At the PBE level, BaAlGeBi in I4/mmm shows a ρ of 6.24 g/cm^3, an E_hull (compound itself excluded from the hull) of 22 meV atom⁻¹, an atomization energy per atom of 3.38 eV atom⁻¹ and an electronic DOS g(EF) of 0.26 per eV per atom.

According to r2SCAN, V3B4 in Immm has a ρ of 5.51 g/cm^3, an atomization energy per atom of 6.42 eV atom⁻¹ and an electronic DOS g(EF) of 0.38 per eV per atom. Experimentally, V3B4 (Immm) has a density of 5.35 g/cm³ (Cr3B4 type).

At the r2SCAN level, the dysprosium nickel silicide Dy2NiSi2 in #71 shows a ρ of 7.77 g/cm^3, an E_hull (compound itself excluded from the hull) of 65 meV atom⁻¹ and an electronic DOS g(EF) of 0.53 per eV per atom.

According to PBE, InGa2Al2Sb2As3 in Cm has a ρ of 4.745 g/cm^3, an average nearest-neighbour interatomic distance of 2.545 angstrom, a lattice parameter along the a axis of 14.11 angstrom, a cell parameter along the b axis of 4.260 angstrom, a lattice parameter c of 10.38 angstrom and a ∠(a, c) of the conventional cell of 119.4 °.

At the r2SCAN+rVV10 level, hexagonal InGaO3 in #194 shows a ρ of 6.76 g/cm^3, an E_hull (compound itself excluded from the hull) of -5 meV atom⁻¹ and an atomization energy per atom of 4.88 eV atom⁻¹.

At the r2SCAN level, LiScP2O7 in P21 shows a ρ of 2.72 g/cm^3, an E_hull (compound itself excluded from the hull) of -6 meV atom⁻¹ and an atomization energy per atom of 5.78 eV atom⁻¹.

According to r2SCAN+rVV10, the calcium yttrium telluride Ca5Y4Te11 in #166 has a ρ of 4.89 g/cm^3, an E_hull (compound itself excluded from the hull) of 38 meV atom⁻¹ and an atomization energy per atom of 4.57 eV atom⁻¹.

At the r2SCAN+rVV10 level, Sr6SbAsN2 in #225 (NM calculation) shows a ρ of 4.65 g/cm^3 and an atomization energy per atom of 3.85 eV atom⁻¹.

According to r2SCAN, the barium sulfide BaS3 in #113 has a ρ of 3.85 g/cm^3, an E_hull (compound itself excluded from the hull) of -28 meV atom⁻¹ and an atomization energy per atom of 4.01 eV atom⁻¹. As measured, it has a density of 3.94 g/cm³.

At the r2SCAN level, CeIr4B4 in P42/n shows a ρ of 13.58 g/cm^3 and an electronic DOS g(EF) of 0.72 per eV per atom.

At the r2SCAN+rVV10 level, the cesium thallium chloride Cs3TlCl6 in #167 shows a ρ of 3.61 g/cm^3, an E_hull (compound itself excluded from the hull) of 25 meV atom⁻¹ and an atomization energy per atom of 3.10 eV atom⁻¹.

According to r2SCAN, the Sc-Pt-Al compound ScPt2Al in #62 has a ρ of 11.43 g/cm^3, an atomization energy per atom of 5.92 eV atom⁻¹ and an electronic DOS g(EF) of 0.457 per eV per atom.